- PbCu2Te3 in Imm2, No. 44: DFT-PBEsol unit cell volume 347.0 Å³, number of atoms in the cell 12
- InCuMgTe3 in Cm, No. 8: PET-OMat-S+D3(BJ) (machine-learned potential) unit cell volume (12 atoms) 369.9 Å³, volume per atom 30.83 Å³
- MoCoSi in F-43m: WC unit cell volume 166.9 Å³, number of atoms in the cell 12
- ScGa4InN6 in Pmm2, No. 25: GFN1-xTB (tight binding) unit cell volume (Z = 1) 151.6 Å³
- Ni2Al3 in Cmmm, No. 65: DFT-r2SCAN unit cell volume 134.8 Å³, number of atoms in the cell 10, volume per atom 13.48 Å³
- Cu2Ag2EuSrGe4 in C222, No. 21: DFT-HSE06 unit cell volume (Z = 2) 401.4 Å³
- MgCoSiO4 in Pnma: r2SCAN+U unit cell volume (Z = 4) 293.2 Å³
- HfAc2SrO6 in R3, No. 146: DFT-r2SCAN unit cell volume (hexagonal axes, Z = 3) 493.2 Å³, volume per atom 16.44 Å³
- TiSn2Se4Te2 in C2/m, No. 12: r2SCAN+D3(BJ) unit cell volume (Z = 2) 478.7 Å³
- Mn8Co15AuSn8 in F-43m: DFT-r2SCAN unit cell volume (128 atoms) 1732 Å³, volume per atom 13.53 Å³
- Th2GaGeTe2 in Immm, No. 71: DFT-r2SCAN unit cell volume (Z = 2) 330.0 Å³
- Co3Si in Cmcm, No. 63: PET-OMat-S (machine-learned potential) unit cell volume 171.4 Å³, number of atoms in the cell 16, volume per atom 10.71 Å³
- WMoTe4 in Cm: r2SCAN+rVV10 unit cell volume 315.8 Å³, number of formula units Z 2
- CaSnO3 in P4mm: DFT-r2SCAN unit cell volume (Z = 1) 65.88 Å³
- CeSi in Pnma: DFT-PBE unit cell volume (8 atoms) 186.2 Å³
- GeSiO4 in P21/c: PET-MAD-S 1.6+D3(BJ) (machine-learned potential) unit cell volume 101.6 Å³, number of formula units Z 2, volume per atom 8.469 Å³
- Al3In5Ba2 in P-4m2, No. 115: DFT-PBEsol unit cell volume 266.2 Å³, number of formula units Z 1
- PtIr5Sc6 in Cmmm, No. 65: DFT-PBEsol unit cell volume 393.2 Å³, number of formula units Z 2
- AlAgSi2AsP3 in P1, No. 1: DFT-r2SCAN unit cell volume 161.4 Å³, number of formula units Z 1
- Sb2Se2Te in R-3m, No. 166: PET-OMAD-S+D3(BJ) (machine-learned potential) unit cell volume (hexagonal axes, 15 atoms) 394.6 Å³
- Ge4F4IBr3 in Cm, No. 8: rVV10 unit cell volume 551.1 Å³, number of atoms in the cell 24, volume per atom 22.96 Å³
- corundum-type Ta2Mg4O9 in P-3c1, No. 165: DFT-PBE unit cell volume 333.0 Å³, number of formula units Z 2
- Ta2VNbO10 in Amm2: DFT-PBE unit cell volume 469.1 Å³, number of atoms in the cell 28
- Al4AgNi in P3m1, No. 156: DFT-r2SCAN unit cell volume (Z = 1) 88.99 Å³